Computed values

PBEsol+D3(BJ) run on magnesium cadmium sulfide (MgCd5S6) (R3), Sb(S) (site 4 of 4), 16.7% Sb-doped (remark: doubtful: the moment doesn't fit the electron count, so bands are partly filled on this k-mesh) finished: total spin magnetic moment of the cell = 0.605 Bohr magnetons, largest single-site spin moment (m_max) = 0.143 Bohr magnetons
PBEsol run on NiIn2GeO6 (R3), neutral Ni-on-Ge antisite, 40-atom cell finished: total spin magnetic moment of the cell = 8 Bohr magnetons, largest single-site spin moment (m_max) = 1.563 Bohr magnetons
HSE06 run on Tl2MnCl2Br4 (I4/mmm), neutral Cl(i), supercell size: 36 atoms (remark: doubtful) finished: total spin magnetic moment of the cell = 15 Bohr magnetons
r²SCAN+rVV10 run on ferropseudobrookite (FeTi2O5), P(O) (next to 1 Fe and 3 Ti), 1 of 30 replaced finished: total spin magnetic moment of the cell = 25 Bohr magnetons, largest single-site spin moment (m_max) = 3.710 Bohr magnetons
r2SCAN run on chalcopyrite MgSiAs2, Fe(Si), 1 of 8 replaced finished: total spin magnetic moment of the cell = 4 Bohr magnetons, largest single-site spin moment (m_max) = 3.345 Bohr magnetons
SOGGA run on VInF3 (Pm-3m), Ti substituting for V, 1 in 6 (remark: doubtful: the moment doesn't fit the electron count, so bands are partly filled on this k-mesh) finished: total spin magnetic moment of the cell = 1.305 Bohr magnetons, largest single-site spin moment (m_max) = 2.593 Bohr magnetons
HSE06 run on Sr3Fe2O4Cl2 (I4/mmm), neutral V(Sr) (8-fold site), supercell size: 33 atoms finished: total spin magnetic moment of the cell = 26 Bohr magnetons, largest single-site spin moment (m_max) = 3.940 Bohr magnetons
Hartree-Fock run on double perovskite Ba2MoNiO6 (Fm-3m), neutral Li interstitial, 40-atom cell (remark: not the ground state) finished: total spin magnetic moment of the cell = 7 Bohr magnetons, largest single-site spin moment (m_max) = 1.907 Bohr magnetons
r2SCAN run on intermetallic MnPtNi2 (P4/mmm), neutral O(i), supercell size: 32 atoms (remark: doubtful: two programs disagree under PBEsol) finished: total spin magnetic moment of the cell = 45.29 Bohr magnetons, largest single-site spin moment (m_max) = 3.813 Bohr magnetons
PBEsol run on CsTiTe2 (C2/c), neutral Te-on-Ti antisite, 32-atom cell finished: total spin magnetic moment of the cell = 4 Bohr magnetons, largest single-site spin moment (m_max) = 0.847 Bohr magnetons
PBEsol run on RaBiO2I (Cmcm), Se substituting for I, 1 in 8 finished: total spin magnetic moment of the cell = 1 Bohr magnetons
HSE06 run on chalcopyrite CuGaS2, Rh(Cu), 1 of 8 replaced finished: total spin magnetic moment of the cell = 2 Bohr magnetons, largest single-site spin moment (m_max) = 1.246 Bohr magnetons